Simulation summary

CuFeBr2I2 (P1, No. 1) | r2SCAN | total magnetic moment per atom: 0.0 μB per atom
BaVF6 (P-1, No. 2) | r2SCAN+U | total magnetic moment per atom: 0.1 μB per atom
Sc3InN4 (Amm2, No. 38) | r2SCAN | total magnetic moment per atom: 0.0 μB per atom
α-Bi2O3 (P2_1/c, No. 14) | r2SCAN | total magnetic moment per atom: 0.0 μB per atom
Ca2SnRuO6 (P21/c) | r2SCAN | total magnetic moment per atom: 0.0 μB per atom
Bi2FeAlO6 (Pc, No. 7) | r2SCAN+U | total magnetic moment per atom: 0.0 μB per atom
Ca2La4Ni3N6 (I4/mmm) | r2SCAN | total magnetic moment per atom: 0.0 μB per atom
Mg5Ag3 (I4/mcm) | r2SCAN | total magnetic moment per atom: 0.0 μB per atom
CuBe2F6 (C2/c, No. 15) | r2SCAN+U | total magnetic moment per atom: 0.0 μB per atom
CaCuO2 (P2_1/m, No. 11) | r2SCAN+U | total magnetic moment per atom: 0.0 μB per atom
NaCaHgBi (F-43m, No. 216) | r2SCAN+rVV10 | total magnetic moment per atom: 0.0 μB per atom
CsPdBi (P2_1/m, No. 11) | r2SCAN+rVV10 | total magnetic moment per atom: 0.0 μB per atom
paramontroseite VO2, (010) plane strained biaxially by +2.4%, remaining dimensions unchanged | HSE06 | total magnetic moment per atom: 0.3 μB per atom
half-Heusler TbPtBi, keeping the TbPtSb lattice | r2SCAN | total magnetic moment per atom: 2.0 μB per atom
Ni5As (Cmmm, No. 65) | r2SCAN | total magnetic moment per atom: 0.3 μB per atom
MnNiZn2 (I4/mmm, No. 139) | r2SCAN | total magnetic moment per atom: 1.0 μB per atom
SrO2 (I4/mmm, No. 139) | r2SCAN+rVV10 | total magnetic moment per atom: 0.0 μB per atom
GdGaO3 (R-3c, No. 167), keeping the GdAlO3 lattice | TASK | total magnetic moment per atom: 1.4 μB per atom
Bi2MnTiO6 (Pm, No. 6) | r2SCAN+U | total magnetic moment per atom: 0.0 μB per atom
MnHfF6 (R-3, No. 148), keeping the MnTiF6 lattice | MVS | total magnetic moment per atom: 0.6 μB per atom
Ru2VSi (Fm-3m, No. 225) | PBE (remark: in its own antiferromagnetic order) | total magnetic moment per atom: 0.0 μB per atom
Hf2NiGa3 (R-3m, No. 166) | r2SCAN | total magnetic moment per atom: 0.0 μB per atom
Ac2CuCoO6 (C2/m, No. 12) | r2SCAN+U | total magnetic moment per atom: 0.2 μB per atom
BaNiP2O7 (P-1, No. 2) | r2SCAN+U | total magnetic moment per atom: 0.0 μB per atom
Ca4OSe3 (Pmn2_1, No. 31) | r2SCAN | total magnetic moment per atom: 0.0 μB per atom
ScBC (P63/mmc) | r2SCAN | total magnetic moment per atom: 0.0 μB per atom
IrCoPbO6 (P-31m, No. 162) | AM05 | total magnetic moment per atom: 0.0 μB per atom
NbVSn4 (I4/mcm, No. 140) | r2SCAN | total magnetic moment per atom: 0.0 μB per atom
Zr5Mn4Fe (P4/mmm, No. 123) | r2SCAN | total magnetic moment per atom: 1.2 μB per atom
CuF3 (C2/m, No. 12), +1.5% shear deformation between [010] and [001] | r2SCAN+D3(BJ) | total magnetic moment per atom: 0.5 μB per atom
YSc3 (P6_3/mmc, No. 194) | r2SCAN | total magnetic moment per atom: 0.7 μB per atom
rocksalt LaSb | r2SCAN | total magnetic moment per atom: 0.0 μB per atom